Computed values

HfRuRhGe [I4̄m2, tetragonal] / r²SCAN / mean interband ε2 from 800 to 2500 nm 7.3
Er3Cu3Sb4 [I-43d], at 300 K / r²SCAN / frequency below which heat is carried (50%) 33 cm-1 / frequency below which heat is carried (90%) 108 cm-1
CaAu2Si2 [I4/mmm], on the lattice of CaAu2Ge2 / GGA-PBEsol / lowest optical phonon at the zone centre (negative if imaginary) 36.48 cm⁻¹
Mg₅InAl [C2/c, monoclinic] / r²SCAN / electrons per atom (filled shells, In 5s) 1.7 / band centre from the Fermi level (filled shells, In 5s) -5.75 eV / electrons per atom (filled shells, In 5p) 3.5 / band centre from the Fermi level (filled shells, In 5p) -2.60 eV / electrons per atom (filled shells, Al 3p) 3.4 / band centre from the Fermi level (filled shells, Al 3p) -2.51 eV
C15H14BrN [Cc] / r2SCAN+rVV10 / electron effective mass 25.00 m_e
Ba₃Ti₃O₈ [P4/mmm, tetragonal] / r²SCAN / formation energy -3.25 eV/atom
MnPt₄Al₃ [R3̄m, rhombohedral] / r²SCAN / states at Fermi level with spin-orbit coupling 0.30 per eV per atom / cohesive energy with spin-orbit coupling 5.23 eV/atom
orthorhombic PbZrO₃ / HSE06 with spin-orbit coupling where it matters, at 300 K / density-of-states mass of the electrons in HSE06 0.44 mₑ